Calculated properties

rhombohedral AuPtNi2Sc4 in R-3m, No. 166 | DFT (r2SCAN) | elastic stiffness constant C11: 182 GPa | elastic stiffness constant C12: 94.2 GPa | elastic stiffness constant C13: 93.0 GPa | elastic stiffness constant C33: 178 GPa | elastic stiffness constant C44: 44.9 GPa
amorphous ZnSnO3, interstitial C | hybrid DFT (HSE06) (remark: this method failed its lab check; a learned potential made the glass; only 3 of 6 sites gave a value) | standard deviation of the (+4/+3) charge transition level above the VBM across sites: 0.29 eV
tetragonal Al4NiCo2 in I4/mmm, No. 139 | DFT (r2SCAN) (remark: not an altermagnet) | transport spin polarization for the optimal current direction: 0.00 % | largest altermagnetic splitting between spin-up and spin-down bands: 0.00 eV | average altermagnetic (AM) splitting of opposite-spin bands: 0.000 eV
trigonal SnAs4Se7 in P-3m1, No. 164 | HSE06+SOC | intrinsic carrier concentration at room temperature: 5.1e+15 cm⁻³ | intrinsic carrier concentration at 600 K: 7.7e+17 cm⁻³ | intrinsic carrier concentration at 900 K: 5.7e+18 cm⁻³